1. TbFe4Ge2 (P42/mnm): DFT-r2SCAN volume of the unit cell (Z = 2) 212.8 Å³
2. Mg3Y3PtCuAl (P-6): DFT-r2SCAN conventional cell volume (Z = 1) 199.5 Å³
3. anatase titanium dioxide: GFN1-xTB (tight binding) unit cell volume (12 atoms) 122.1 Å³, volume per atom 10.17 Å³
4. Ga1 In4 N8 Sc3 (#156): DFT-r2SCAN unit cell volume (16 atoms) 234.7 Å³, volume per atom 14.67 Å³